First-principles data

compound	symmetry	theory	result
tetragonal Fe1 Pd1 V2	P4/mmm	r2SCAN	V 3d PDOS per atom integrated over occupied states 3.9; V 3d-band center vs. E_F (occupied states) -1.95 eV; Fe 3d PDOS per atom integrated over occupied states 6.8; Fe 3d-band center vs. E_F (occupied states) -2.35 eV; Pd 4d PDOS per atom integrated over occupied states 9.2; Pd 4d-band center vs. E_F (occupied states) -3.89 eV
double perovskite La₂CoMnO₆	P2₁/c	r2SCAN+U	La 5d PDOS per atom integrated over occupied states 1.1; La 5d-band center vs. VBM (occupied states) -3.35 eV; La 4f PDOS per atom integrated over occupied states 0.2; La 4f-band center vs. VBM (occupied states) -2.39 eV; Co 3d PDOS per atom integrated over occupied states 7.1; Co 3d-band center vs. VBM (occupied states) -2.81 eV
CH5N7O3	C2/c	r2SCAN+rVV10	electron m* (∥ b) 2.9 m0; effective mass of conduction electrons along a direction inclined 9° to the reciprocal lattice vector a* 16 m0; electron m* at 9° relative to the c axis 25 m0
triclinic C₄H₁₀O	P1	r2SCAN+rVV10 shifted to the HSE06 gap	index of refraction at 42° to the b-axis for a wavelength of 589 nm 1.54; n(589 nm) at 8° from the a axis 1.56; index of refraction at 51° to the b-axis for a wavelength of 589 nm 1.57